* NdCuW2O8 (neodymium copper tungsten oxide) in P-1, triclinic, (-111) facet, top layer O, then O, from the bulk band edges: hybrid DFT (HSE06) (remark: 4f levels left out) surface electron affinity 4.06 eV
* Ga3AlP3As(010) surface in Pmm2, orthorhombic, 9.7 Å thick layer: DFT (LDA) surface electron affinity 4.62 eV